B1 lithium chloride, element: Li, temperature: 600, vacancies: 2 by PET-MAD, by classical dynamics => log₁₀ of the lithium self-diffusion coefficient (or its upper limit) from molecular dynamics with a universal machine-learning potential at 600 K with 2% of Li sites vacant -6.48 cm²/s, log10 partial ionic conductivity of lithium at 600 K with 2% of Li sites unoccupied (MD with a universal ML force field, value or upper bound) -1.43 S/cm, activation energy of lithium self-diffusion with 2% vacancies on the lithium sublattice from molecular dynamics with a universal machine-learning interatomic potential 0.41 eV